DFT results

* Ti5Si3 contact to Si(110), with Zr segregation: r2SCAN meta-GGA interface energy 0.10 J/m²
* magnesium metaphosphate (MgP2O6) [C2/c]: r2SCAN meta-GGA shear modulus 57.7 GPa, Young's modulus 142 GPa, Poisson ratio 0.23, density 2.98 g/cm³, hydrostatic bulk modulus 85.6 GPa, universal anisotropy index 0.46 [observed: MgP2O6 (amorphous): density = 2.43 g/cm³ (melt-quenched glass)]
* KRb2Ag3BiSb [R3m]: DFT (PBEsol) (remark: without LO-TO splitting) highest zone-center phonon 191 cm-1
* Ba2ZnV2O8 [P2_1/c]: r2SCAN with spin–orbit coupling valence spin splitting 0.00 meV, valence spin splitting coefficient α 0.00 eV Å, conduction spin splitting 0.00 meV, conduction spin splitting coefficient α 0.00 eV Å
* La5V2O12 [C2/m], FM ordering: DFT (PBEsol) formation energy -3.2 eV/atom
* Na3CePu2S6 [C2/m]: r2SCAN shifted to the HSE06 gap refractive index at long wavelengths 2.16, electronic permittivity 4.66, refractive index at 589 nm 2.26, birefringence at long wavelengths 0.217, birefringence at 589 nm 0.298, onset of direct absorption at 1 per μm 2.50 eV
* amorphous Sn71Al29 oxide: r2SCAN+rVV10 (remark: a learned potential made the glass) density 5.84 g/cm³
* Sr6NbO8 [I4/mmm], N substituting for O (6-fold site), 1 in 16: optPBE-vdW density of states within about 0.4 eV of the Fermi level 0.433 states/eV per atom
* CoCu3Sn6 [P21/c], (001) surface, 9.1 Å film: DFT (PBEsol) surface energy 0.9 J/m2
* MoRu4Ga3 [I4/mmm]: r2SCAN meta-GGA mean Bader basin volume (Mo) 12.7 Å³, mean Bader basin volume (Ru) 16.1 Å³, mean Bader basin volume (Ga) 11.0 Å³
* Nd3Ni13B2 [P6/mmm]: r2SCAN meta-GGA interband ε2 (3 eV) 13, interband ε2 (5 eV) 6.6
* SrAl [P6_3/mmc]: DFT (PBEsol) volume 36 Å³/atom
* GdCd7Zn8AsTe7Se8 [R3m]: r2SCANh largest atomic moment 7.03 μB, magnetisation 0.09 T
* Ta2VSi6 [C222]: r2SCAN meta-GGA plasma frequency 3.25 eV, rms Fermi velocity 3.83 ×10⁵ m/s, resistivity times mean free path 19.8 ×10⁻¹⁶ Ω m², lowest plasma frequency 2.91 eV, highest plasma frequency 3.83 eV, resistivity times mean free path along best axis 19.4 ×10⁻¹⁶ Ω m²
* LiScPo2 [P-3m1]: r2SCAN+rVV10 energy above hull 0.0 meV/atom, cohesive energy 3.79 eV/atom, density 7.05 g/cm³, formation energy with spin-orbit coupling -1.005 eV/atom
* Co9S8 [Fm-3m]: r2SCAN meta-GGA bulk modulus 116 GPa
* Cr2MnIr9 [P-1]: r2SCAN meta-GGA largest spin moment within a sphere 3.38 μB
* LiTbSe2 [R-3m]: r2SCAN meta-GGA nearest neighbours (Li–Se) 2.85 Å, nearest neighbours (Tb–Se) 2.87 Å
* Zr2WAu [Fm-3m]: HSE12s lowest optical phonon at the zone centre (negative if imaginary) 117.8 cm⁻¹
* AgZn4Ga [F-43m]: r2SCAN meta-GGA electrons per atom (filled shells, Ag 4d) 9.8, band centre from the Fermi level (filled shells, Ag 4d) -5.16 eV, electrons per atom (filled shells, Zn 3d) 10, band centre from the Fermi level (filled shells, Zn 3d) -8.12 eV, electrons per atom (filled shells, Ga 4s) 1.7, band centre from the Fermi level (filled shells, Ga 4s) -5.90 eV
* MoMnC [Fdd2]: DFT (PBEsol) magnetic moment 0.0 μB/atom
* zircon-type ScVO4 [I41/amd], Cr on Sc's site: r2SCAN with HSE06 band edges emission width at 300 K (electron capture at charge +1) 0.63 eV
* AgCuRhO4 [Imma]: r2SCAN meta-GGA mean field temperature 274 K, Curie Weiss temperature 203 K, magnon bandwidth 255 meV
* Sc2CrAuC [P4/mmm]: r2SCAN meta-GGA site moments (Sc) -0.04 μB, site moments (Cr) 2.21 μB, site moments (C) -0.17 μB
* Sr3MgIn3 [C2/m]: r2SCAN meta-GGA electrons per atom (filled shells, In 5s) 1.5, band centre from the Fermi level (filled shells, In 5s) -5.23 eV, electrons per atom (filled shells, In 5p) 3.1, band centre from the Fermi level (filled shells, In 5p) -1.27 eV
* Mg3Au4Ga2 [C2/m]: r2SCAN meta-GGA states at the Fermi level 0.27 per eV per atom
* niobium phosphide (NbP) [I4_1md]: r2SCAN with spin–orbit coupling (remark: The undoped crystal's own electrons and holes change the coefficient by 10 μV/K or more up to 10²⁰ per cm³ at 300 K, up to 10²⁰ at 600 K and up to 10²¹ at 900 K, and the second set's often at heavier doping and lower temperature too. Those values, of which some even have their sign reversed, hang on the overlap, and on giving electrons and holes the same relaxation time. r2SCAN can close a real gap. HSE06 gives these bands no gap) undoped Seebeck coefficient (a, 300 K) -28 μV/K, undoped Seebeck coefficient (a, 600 K) -15 μV/K, undoped Seebeck coefficient (a, 900 K) -12 μV/K, undoped Seebeck coefficient (c, 300 K) -9 μV/K, undoped Seebeck coefficient (c, 600 K) -4 μV/K, undoped Seebeck coefficient (c, 900 K) -18 μV/K
* CsPbVBr6 [C2]: HSE06 hybrid DFT sizes of the largest moments within atomic spheres (V) 1.85 μB
* (001)-oriented Cu7GaAl4 surface [P-1], 19.0 Å slab: r2SCAN meta-GGA computed band gap 0.0 eV
* BiAlO3 [Pmc2_1]: r2SCAN meta-GGA strongest infrared line 412 cm-1, strongest infrared line's intensity 839 km/mol, total infrared intensity 4909 km/mol, highest polar longitudinal frequency 790 cm-1
* amorphous In2O3, Ru on In's site, mean over sites, Fermi level at the valence band's top, against hcp Ru and tetragonal In: r2SCAN meta-GGA (remark: the same calculation in HSE06 failed its lab check; a learned potential made the glass) formation energy (charge +3) -0.04 eV, formation energy (charge +2) -0.07 eV, formation energy (charge +1) 1.04 eV, formation energy (charge 0) 3.07 eV, formation energy (charge -1) 5.40 eV
* Ba2ZrPbO6 [Fm-3m]: DFT-LDA formation energy -2.9 eV/atom